Q: What does DFT-HSE06 give for MgZr4N5 [I4/m]?
A: The cell volume V (Z = 2) is 231.9 Å³.

Task: estimate the MACE-MPA-0 (machine-learned potential) result for Mg4AuO5 [I4/m].
Answer: cell volume V 212.6 Å³ and number of formula units Z 2

Task: estimate the DFT-r2SCAN result for CdHg3SSe3 [Amm2].
Answer: cell volume V 457.5 Å³ and number of formula units Z 2

Q: What does DFT-PBE give for simple cubic antimony?
A: The cell volume V (1 atom) is 29.89 Å³.

Task: estimate the PET-OMAD-S (machine-learned potential) result for SnGe [C2/m].
Answer: cell volume V 180.2 Å³ and number of formula units Z 4

Q: What does DFT-HSE06 give for Mg3CdO4 [P-6m2]?
A: The cell volume V is 99.23 Å³ and the number of atoms in the cell is 8.

Q: What does r2SCAN-L give for Mg2Cd2ZnSe5 [Imm2]?
A: The cell volume V (20 atoms) is 531.2 Å³ and the volume per atom is 26.56 Å³.

Task: estimate the r2SCAN+rVV10 result for AgHg2InSe4 [I-42m].
Answer: cell volume V 452.8 Å³, number of formula units Z 2 and volume per atom 28.30 Å³

Q: What does r2SCAN+U give for Tl4MoF7 [C2/m]?
A: The cell volume V is 494.9 Å³, the number of formula units Z is 2 and the volume per atom is 20.62 Å³.

Task: estimate the DFT (LDA) result for AlBN2 [P3m1].
Answer: cell volume V (8 atoms) 61.01 Å³

Q: What does DFT-PBE give for CaZrNP [R3m]?
A: The cell volume V (hexagonal axes) is 203.6 Å³, the number of formula units Z is 3 and the volume per atom is 16.97 Å³.

Task: estimate the DFT-r2SCAN result for Li10Ba2Cu19 [P-6m2].
Answer: cell volume V (Z = 1) 528.9 Å³ and volume per atom 17.06 Å³

Task: estimate the DFT-r2SCAN result for NaBaSrO6I [R3].
Answer: cell volume V (hexagonal axes, 30 atoms) 536.2 Å³

Task: estimate the PET-MAD-S 1.6 (machine-learned potential) result for YAlN2 [R-3m].
Answer: cell volume V (hexagonal axes) 136.6 Å³ and number of atoms in the cell 12

Q: What does DFT-PBEsol give for chalcopyrite MgSiP2 [I-42d]?
A: The cell volume V (16 atoms) is 331.4 Å³.

Task: estimate the DFT-HSE06 result for PbFe2O4 [P1].
Answer: cell volume V (Z = 1) 119.2 Å³

Task: estimate the PET-OMat-S (machine-learned potential) result for Y4SiPTe2 [P2/m].
Answer: cell volume V 213.2 Å³ and number of formula units Z 1

Task: estimate the DFT-r2SCAN result for Sn7S2Se2Te3 [C2/m].
Answer: cell volume V (28 atoms) 804.1 Å³

Task: estimate the PET-OMAD-S (machine-learned potential) result for ZnInAlSe2S2 [C2].
Answer: cell volume V 330.7 Å³ and number of formula units Z 2

Q: What does DFT-HSE06 give for Au2CdSiS3Te [Cm]?
A: The cell volume V is 389.5 Å³ and the number of formula units Z is 2.

Task: estimate the DFT-r2SCAN result for TaRu3 [P63/mmc].
Answer: cell volume V 116.2 Å³ and number of atoms in the cell 8

Q: What does r2SCAN+rVV10 give for CsLuFeS3 [Cmcm]?
A: The cell volume V is 615.6 Å³, the number of formula units Z is 4 and the volume per atom is 25.65 Å³.

Q: What does MACE-MPA-0 (machine-learned potential) give for Au7Cu2In2 [C2/m]?
A: The cell volume V is 416.0 Å³ and the number of formula units Z is 2.

Task: estimate the DFT-r2SCAN result for FrAgCu2Se2 [C2/m].
Answer: cell volume V 386.7 Å³ and number of formula units Z 2

Task: estimate the r2SCAN-L result for AuAl [P213].
Answer: cell volume V (8 atoms) 135.1 Å³ and volume per atom 16.88 Å³

Task: estimate the CHGNet 0.3.0 (machine-learned potential) result for wurtzite InP [P63mc].
Answer: cell volume V 105.7 Å³ and number of atoms in the cell 4

Task: estimate the r2SCAN+D3(BJ)+SOC result for C6H3Br3 [C2/c].
Answer: cell volume V (Z = 4) 773.0 Å³

Task: estimate the DFT-PBE result for La4Ti3O12 [R-3].
Answer: cell volume V (hexagonal axes) 715.7 Å³ and number of formula units Z 3

Q: What does DFT-r2SCAN give for Pt3Cu4Zn [Immm]?
A: The cell volume V is 211.2 Å³ and the number of formula units Z is 2.

Task: estimate the DFT-r2SCAN result for CuSn4 [Ccce].
Answer: cell volume V 479.3 Å³ and number of atoms in the cell 20

Task: estimate the DFT-r2SCAN result for Cs2Te3 [Cmc21].
Answer: cell volume V 941.0 Å³ and number of atoms in the cell 20

Q: What does SevenNet-l3i5 (machine-learned potential) give for Co2Pd2SbAs [P4mm]?
A: The cell volume V is 90.85 Å³, the number of formula units Z is 1 and the volume per atom is 15.14 Å³.